DFT results

Compound & Space group & System & Method & Remark & Result \\
\hline
AuNi$_2$Ti$_3$ & #164 & - & r2SCAN meta-GGA & - & DOS at E$_F$ with SOC 0.58 per eV per atom \\
Pt$_3$RhZr$_2$Si$_4$ & #115 & neutral missing Rh atom, 40-atom cell & HSE12s & - & N(E) within ~0.4 eV of E$_F$ 0.227 states/eV per atom \\
In$_5$MgLa$_2$ & #139 & - & r2SCAN meta-GGA & - & imaginary part of the interband dielectric function at 0.5 eV 31; imaginary part of the interband dielectric function at 0.75 eV 26; imaginary part of the interband dielectric function at 1 eV 42; imaginary part of the interband dielectric function at 1.25 eV 62; imaginary part of the interband dielectric function at 1.5 eV 45; imaginary part of the interband dielectric function at 2 eV 21 \\
ThPb$_2$Ba$_3$O$_9$ & #164 & - & r2SCAN meta-GGA & - & effective hole mass parallel to the ab plane 0.78 mₑ; c-axis hole mass m$_h$,c 0.81 mₑ \\
C$_7$H$_8$N$_2$O$_4$S & #2 & - & r2SCAN + SOC & - & VB spin splitting 0.00 meV; spin-splitting parameter α of the valence band 0.00 eV Å; spin-orbit-induced spin splitting in the conduction band 0.00 meV; coefficient α of the linear-in-k spin splitting in the conduction band 0.00 eV Å \\
CaBa$_2$TeO$_6$ & #225 & - & derived from diffusion Monte Carlo on cohesion (with LDA's fixed nodes) and from the RPA on formation and cohesion (on r2SCAN's orbitals) & - & RPA underestimate of E$_{coh}$ 0.10 eV atom⁻¹ \\
Pt$_2$IrLa$_4$ & #12 & - & r2SCAN meta-GGA & - & small-sphere absorption in water over the 400–700 nm range 17 μm²/μm³; small-sphere absorption in water over the 700–1350 nm range 6.8 μm²/μm³ \\
RuBa$_3$O$_6$ & #14 & - & HSE06 hybrid DFT & - & ε$_∞$ 5.08; index of refraction 2.25; double refraction 0.095; below-bandgap Fresnel reflectance 0.148; electronic polarizability volume 23.0 Å³ per formula unit \\
TiGeO4 & Cmmm & interstitial Ge & r2SCAN with HSE06 band edges & further charges may be stable & emission bandwidth at 300 K for hole capture by a center of charge +3 0.56 eV \\
MgPb$_2$Ba$_3$O$_6$ & #164 & - & r2SCAN meta-GGA & - & energy spacing of the two uppermost valence bands 0.07 eV \\
In$_4$La$_2$Ba$_6$O$_{15}$ & #9 & - & DD-RSH-CAM with spin-orbit coupling & - & calculated DD-RSH-CAM minimum direct gap minus fundamental gap 0.01 eV \\
YPt2Cu3 & P6/mmm & - & r2SCAN meta-GGA & - & reflectance (λ = 450 nm) 51 %; reflectance (λ = 550 nm) 59 %; reflectance (λ = 633 nm) 61 %; reflectance (λ = 650 nm) 61 % \\